Simulation summary

Calculations on a (001) slab of Ni3Sn2Sb2 [#12] (10.1 Å film) with r2SCAN meta-GGA yield a WF of 4.27 eV. Calculations on a (010) slab of WMo2 (about 9 Å thick ({110} on the underlying cubic axes), with Ta for the outermost Mo) with DFT-LDA yield a WF of 5.01 eV. Calculations on a two-dimensional crystal of SiTe2 (two layers, turned 180°, Te over Te) with DFT-LDA yield a WF of 4.91 eV. Calculations on a (001) slab of OsSbSe [#14] (8.9 Å film) with HSE06 hybrid DFT (remark: doubtful: the k-mesh, or the interpolation on it, may be too coarse) yield a WF of 4.89 eV.